Hg2In2Se5 (space group C2) by r2SCAN+rVV10 → bulk modulus K 35 GPa